Simulation summary

## BaRu6O12 [P4/n]
DFT (r2SCAN) results
remark: metallic, and in good metals electrons carry most of the heat
bulk-to-shear modulus ratio: 2.91
longitudinal wave velocity: 5.71 km/s
transverse acoustic velocity: 2.77 km/s
mean sound velocity vm: 3.12 km/s
Debye temperature (ΘD): 403 K
minimum lattice thermal conductivity κ_min: 1.2 W/m·K

## MgCoAs [Pnma], (110) surface, 10.1 Å film
DFT (LDA) results
magnetization M: 0.07 Bohr magnetons per atom

## RbNdW2O8 [C2/c]
DFT (r2SCAN) results
shear modulus of elasticity: 45.7 GPa
modulus of elasticity: 118 GPa
Poisson's coefficient ν: 0.29
density: 7.14 g/cm3
bulk modulus −V(∂P/∂V): 93.1 GPa
universal anisotropy index (5G_V/GR + KV/KR − 6): 0.48

## LiGeBO4 [I-4], electrons
HSE06 + SOC results
Seebeck coefficient S at T = 900 K and doping concentration 1e+18 cm⁻³: -567 μV/K
Seebeck coefficient S at T = 900 K and doping concentration 1e+19 cm⁻³: -370 μV/K
Seebeck coefficient S at T = 900 K and doping concentration 1e+20 cm⁻³: -184 μV/K

## BiSbOS2 [P4/nmm]
r2SCAN+rVV10 results
calculated minimum direct band gap: 0.31 eV
calculated band gap in the presence of spin-orbit coupling: 0.18 eV

## Zr3Ir2Zn [Pmma]
DFT (r2SCAN) results
absorption cross section per particle volume (C_abs/V) for a small sphere immersed in water, 400 to 700 nm: 13 μm²/μm³
absorption cross section per particle volume (C_abs/V) for a small sphere immersed in water, 700 to 1350 nm: 3.4 μm²/μm³

## C24H22N4O6 [P-1]
r2SCAN+rVV10 results
mean net atomic charge of C from Bader analysis: 0.24 e
mean net atomic charge of H from Bader analysis: 0.22 e
mean net atomic charge of O from Bader analysis: -1.05 e
mean net atomic charge of N from Bader analysis: -1.04 e

## CdUBr6 [C2/m]
r2SCAN+rVV10 results
magnetic moment at the U site: 1.95 μB

## Pb4CGe3 [P-4m2], (001) biaxial strain, ε = +3%
hybrid DFT (HSE06) results
atomic volume: 28.8 A^3/atom

## ordered LaCu2Sn1.5Ge0.5 [P-4m2]
DFT (r2SCAN) results
magnitude of CQ(Ge): 55.2 MHz
highest pure quadrupole resonance frequency of germanium: 9.21 MHz

## Rh2GeSb [Pmn21]
DFT (r2SCAN) results
ωp: 3.66 eV
Fermi-surface rms average of vF: 7.55 ×10⁵ m/s
ρλ: 28.2 ×10⁻¹⁶ Ω m²
lowest free-carrier plasma energy: 2.65 eV
maximum plasma frequency: 4.91 eV
resistivity–mean free path product along the best axis: 15.8 ×10⁻¹⁶ Ω m²

## PuCo2 [Fd-3m]
MACE-MPA-0 (machine-learned potential) results
remark: without LO-TO splitting
top zone-centre optical mode: 244 1/cm

## Ag2CdGeTe3S [Cm], Cm-ordered, unlike-pair fraction 50%
DFT (r2SCAN) results
atomic volume: 29.7 A^3/atom

## chalcopyrite MgSiP2 [I-42d], P self-interstitial (P_i)
r2SCAN with HSE06 band edges results
number of unpaired electrons per defect of charge +3: 0.00
number of unpaired electrons per defect of charge +1: 0.00
number of unpaired electrons per defect of charge 0: 1
number of unpaired electrons per defect of charge -1: 0.00

## Ir3Te4Se2 [C2/m]
DFT (r2SCAN) results
ε′(633 nm): 15
imaginary part of the dielectric function at 633 nm: 17

## InSiSe3 [P-31m]
HSE06 + SOC results
intrinsic σ/τ at 900 K: 0.00040 ×10¹⁸ per Ω m s